Calculations on Al3Mg2Ni in P63/mmc, no. 194 with DFT-r2SCAN yield a volume of the conventional unit cell of 193.7 Å³ and a number of formula units Z of 2.
With PET-MAD-S 1.6 (machine-learned potential), we obtain for RbSnTe2S in P-1 a unit cell volume (10 atoms) of 373.0 Å³.